Computed values

[r2SCAN meta-GGA] tetragonal Na₄RuIr₃Ge₄ [P-4m2, no. 115]: conventional cell volume (Z = 1) = 235.2 Å³, volume per atom = 19.60 Å³
[r2SCAN meta-GGA] Al3As2Se [P-3m1]: unit-cell volume (6 atoms) = 112.2 Å³, volume per atom = 18.70 Å³
[r2SCAN meta-GGA] α-ThNi₂P₂: unit cell volume = 317.0 Å³, number of atoms in the cell = 20
[r2SCAN meta-GGA] orthorhombic Y₂CoPdGe₄ [Amm2, no. 38]: unit cell volume = 295.4 Å³, number of formula units Z = 2
[r2SCAN meta-GGA] orthorhombic Sr₂PbF₆ [Immm, no. 71]: unit-cell volume = 298.4 Å³, number of atoms in the cell = 18
[DFT (PBE)] rhombohedral CaZnPI [R3m, no. 160] (remark: doubtful): volume of the conventional unit cell (hexagonal axes, 12 atoms) = 341.4 Å³
[PET-OMat-S (machine-learned potential)] tetragonal SiS2 [I-42d]: volume of the conventional unit cell (12 atoms) = 279.2 Å³
[r2SCAN meta-GGA] cubic Cd₄In₆Sb₁₂Te [I-43m, no. 217]: cell volume (46 atoms) = 1774 Å³